First-principles data

Calculations on Au6BaSi [R-3m, rhombohedral] with r²SCAN yield an ε_2^inter(0.5 eV) of 28, an ε_2^inter(0.75 eV) of 29, an ε_2^inter(1 eV) of 21, an ε_2^inter(1.25 eV) of 22, an ε_2^inter(1.5 eV) of 18 and an ε_2^inter(2 eV) of 24.

Calculations on BaMn2As2 [I4/mmm] with r2SCAN shifted to the HSE06 gap yield a refractive index in the long-wavelength limit of 3.27, a high-frequency relative permittivity of 10.7, a n at 589 nm of 3.80, a double refraction at long wavelengths of 0.047, a birefringence at 589 nm of 0.502 and a threshold energy for direct absorption of 1 per micrometer of 1.33 eV.

Calculations on Hf2FePd [P4/mmm] with r²SCAN yield a d_NN(Hf–Fe) of 2.74 Å and a d_NN(Hf–Pd) of 2.87 Å.

With vdW-DF3-opt2, we obtain for Pb2SSnTe2 [P3m1, trigonal] (+1.6% (0001) biaxial strain) a total energy per atom referenced to zero strain of 3.059 meV per atom and a mean in-plane stress (negative in compression) of 1.018 GPa.